Simulation summary

Ca2MgMoO6 (space group P21/c); HSE06; bulk modulus calculated with the HSE06 hybrid functional: 147 GPa; shear modulus (HSE06): 85 GPa; Young's modulus E from the HSE06 hybrid functional: 214 GPa
Li4ZnGa2 (space group R-3m); HSE06; bulk modulus calculated with the HSE06 hybrid functional: 41 GPa; shear modulus (HSE06): 35 GPa; Young's modulus E from the HSE06 hybrid functional: 83 GPa